Computed values

compound & symmetry & system & method & formation energy ΔE$_{f}$ with the Fermi level at the center of the bandgap [eV] \\
\hline
CsOH·3H$_{2}$O & P2$_{1}$/c & hydrogen monovacancy, 4e site at (0.35, 0.66, 0.41), most favorable growth conditions for the defect & r2SCAN+rVV10 with HSE06 band edges & 0.62 \\
rutile GeO2 & P42/mnm & interstitial H, in the growth that favours it most & r2SCAN with HSE06 band edges & 0.46 \\